Lu₃Pt₄ [#148]
functional: r2SCAN meta-GGA
reflectance at 450 nm: 49 %
reflectance at 550 nm: 55 %
reflectance at 633 nm: 55 %
reflectance at 650 nm: 56 %

K₄U₃TiN₈ [#5]
functional: r2SCAN meta-GGA
valence-band separation Ev1 − Ev2 within the VBM spin channel: 0.00 eV

Cs2LiRhF6 [Fm-3m]
functional: DFT-LDA
remark: doubtful
hole effective mass (harmonic mean over directions): 7.232 m0

NaSc₃S₄ [#166], (011̄5) surface
functional: DFT (PBEsol)
surface energy σ: 0.67 J m-2